KRbH2I4 (I422); HSE06 (remark: doubtful: it includes the strain energy of another functional's geometry); energy of mixing from RbHI2 and KHI2 in the I4/mcm structure: 2.035 meV/atom